Task: estimate the dielectric-dependent PBE0 result for a film of Al0.5Sc0.5O1.09N0.27 on GaN (remark: a learned potential made the glass).
Answer: calculated band-gap energy of the gate insulator 5.043 eV

Task: estimate the dielectric-dependent PBE0 result for a film of Al0.6Ho0.4O1.5 on GaN (remark: a learned potential made the glass; 4f levels left out).
Answer: calculated band-gap energy of the gate insulator 6.50 eV

Task: estimate the dielectric-dependent PBE0 result for a film of Y0.7Nd0.3O1.5 on WSe2 monolayer (remark: a learned potential made the glass; this method failed its lab check; 4f levels left out).
Answer: calculated band-gap energy of the gate insulator 5.317 eV

Task: estimate the dielectric-dependent PBE0 result for a film of Mg0.6Zr0.4O1.4 on GaN (remark: a learned potential made the glass).
Answer: calculated band-gap energy of the gate insulator 6.016 eV

Task: estimate the dielectric-dependent PBE0 result for a film of B0.9Ti0.1O1.55 on MoS2 monolayer (remark: a learned potential made the glass; this method failed its lab check).
Answer: calculated band-gap energy of the gate insulator 8.672 eV

Task: estimate the dielectric-dependent PBE0 result for a film of Nd2Si2O7 on GaN (remark: a learned potential made the glass; 4f levels left out).
Answer: calculated band-gap energy of the gate insulator 6.689 eV

Q: What does dielectric-dependent PBE0 give for a film of Ti2Y2O7 on Si (remark: a learned potential made the glass; this method failed its lab check)?
A: The calculated band-gap energy of the gate insulator is 5.221 eV.

Q: What does dielectric-dependent PBE0 give for amorphous Zr0.6Sc0.4O1.8 on InAs (remark: a learned potential made the glass; this method failed its lab check)?
A: The calculated band-gap energy of the gate insulator is 5.693 eV.

Q: What does dielectric-dependent PBE0 give for a film of Nb0.7Pr0.3O1.6N0.4 on GaN (remark: a learned potential made the glass; 4f levels left out)?
A: The calculated band-gap energy of the gate insulator is 3.885 eV.

Q: What does dielectric-dependent PBE0 give for a film of Hf2Pr2O7 on GaN (remark: a learned potential made the glass; 4f levels left out)?
A: The calculated band-gap energy of the gate insulator is 5.471 eV.

Q: What does dielectric-dependent PBE0 give for a film of Si0.8Ge0.2O2 on GaN (remark: a learned potential made the glass)?
A: The calculated band-gap energy of the gate insulator is 8.89 eV.

Task: estimate the dielectric-dependent PBE0 result for a film of Ti0.6Sc0.4O1.8 on InAs (remark: a learned potential made the glass; this method failed its lab check).
Answer: calculated band-gap energy of the gate insulator 4.948 eV